Simulation summary

CdSc4Te7 in P-3m1 was studied in rev-vdW-DF2, where its cell volume (Z = 1) equals 354.9 Å³ and its volume per atom equals 29.57 Å³.

Within r2SCAN, Sr4TiRu3O12 in P2_1/c is found to have a cell volume of 482.4 Å³ and a number of atoms in the cell of 40.

LiTiB4 in P6/mmm was studied in r2SCAN, where its cell volume equals 53.34 Å³ and its number of atoms in the cell equals 6.

Within MACE-MPA-0 (machine-learned potential), elemental silver (Ag) is found to have a cell volume of 72.07 Å³ and a number of atoms in the cell of 4.

Within r2SCAN+D3(BJ)-ATM, LiBSe2 in I-42d is found to have a cell volume (16 atoms) of 280.1 Å³.

B2 LiPd was studied in PBE, where its cell volume equals 26.92 Å³ and its number of atoms in the cell equals 2.

RbKLa2Te4 in C2/m was studied in PBE, where its cell volume equals 651.5 Å³ and its number of formula units Z equals 2.

hcp FeH in P63/mmc was studied in r2SCAN, where its cell volume equals 27.24 Å³ and its number of formula units Z equals 2.

Within SevenNet-l3i5 (machine-learned potential), Ca2TiO4 in P4_122 is found to have a cell volume of 388.6 Å³ and a number of atoms in the cell of 28.

GaAlSb2 in P3m1 was studied in PBE, where its cell volume equals 120.5 Å³ and its number of formula units Z equals 1.

Within optB88-vdW, Ag4BN2Cl in P4/mmm is found to have a cell volume of 134.0 Å³ and a number of formula units Z of 1.

Within PET-OMat-S (machine-learned potential), sodium ferrate (Na2FeO4) in Cmcm is found to have a cell volume (Z = 4) of 397.0 Å³ and a volume per atom of 14.18 Å³.